Formula & Space group & Functional & Volume of the unit cell (Z = 1) [Å³] \\
\hline
CuCd & Pm-3m & PET-OMat-S (machine-learned potential) & 32.58 \\